DFT results

the iron telluride FeTe in #63 was studied in rSCAN, where its magnetic moment per formula unit equals 0.00 μB. SbO(PO₄) in #15 was studied in DFT (PBE), where its magnetic moment per formula unit equals 0.00 μB. Within r2SCAN meta-GGA, the sodium cobalt ruthenium oxide NaCo₃Ru₄O₁₂ in #204 is found to have a magnetic moment per formula unit of 0.00 μB. K₂Nb₂Si₃O₁₂ in #15 was studied in r2SCAN meta-GGA, where its magnetic moment per formula unit equals 0.00 μB. Y2Mo2O7 in Fd-3m was studied in r2SCAN meta-GGA, where its magnetic moment per formula unit equals 4.00 μB. Within OFR2, intermetallic Zr₃Al in #221 is found to have a magnetic moment per formula unit of 0.00 μB. Within r2SCAN meta-GGA, the lanthanum platinum antimonide LaPtSb₂ in #129 is found to have a magnetic moment per formula unit of 0.00 μB. MnS in Fm-3m was studied in r2SCAN meta-GGA (remark: not the ground state), where its magnetic moment per formula unit equals 4.98 μB. the nickel aluminum fluoride NiAlF₅ in #71 was studied in DFT-LDA (remark: other calculations of this phase find no net moment), where its magnetic moment per formula unit equals 2.00 μB. Within r²SCAN+rVV10, intermetallic NiPt₅Zn₄ in #123 (remark: another spin order may be lower) is found to have a magnetic moment per formula unit of 1.36 μB. Within r²SCAN+rVV10, the yttrium beryllium boride YBe₂B₁₃ in #12 is found to have a magnetic moment per formula unit of 0.00 μB. Fe5CoB6 in Amm2 was studied in DFT (PBE) (remark: another spin order may be lower), where its magnetic moment per formula unit equals 6.09 μB. Within r²SCAN+rVV10, the lithium magnesium manganese arsenide Li₂Mg₂Mn₃As₄ in #121 is found to have a magnetic moment per formula unit of 0.00 μB. the indium aluminum oxide InAl₃O₆ in #132 was studied in r2SCAN meta-GGA, where its magnetic moment per formula unit equals 0.00 μB. Within r²SCAN+rVV10, the cesium oxide Cs₂O in #164 is found to have a magnetic moment per formula unit of 0.00 μB. Within r2SCAN meta-GGA, Mg₂PN₃ in #36 is found to have a magnetic moment per formula unit of 0.00 μB. Y₅Ni₂IF in #140 was studied in r2SCAN meta-GGA (remark: the magnetic order is undecided), where its magnetic moment per formula unit equals 0.70 μB. intermetallic UOs in #51 was studied in r2SCAN meta-GGA, where its magnetic moment per formula unit equals 0.00 μB. Within r²SCAN+rVV10, GdH₂Br in #166 is found to have a magnetic moment per formula unit of 0.00 μB. Within r²SCAN+U, the sodium nickel titanium oxide Na₂NiTiO₄ in #51 is found to have a magnetic moment per formula unit of 0.00 μB. Within r2SCAN meta-GGA, LaCuSe2 in P3m1 is found to have a magnetic moment per formula unit of 0.00 μB. Within HSE06 hybrid DFT, the manganese iridium bromide MnIrBr₆ in #15 (remark: another spin order may be lower) is found to have a magnetic moment per formula unit of 4.0 μB. Within r2SCAN meta-GGA, the sodium hafnium fluoride Na₂HfF₆ in #15 is found to have a magnetic moment per formula unit of 0.00 μB. Within DFT (PBEsol), intermetallic FeRu in #221 (remark: other calculations of this phase find no net moment) is found to have a magnetic moment per formula unit of 2.94 μB.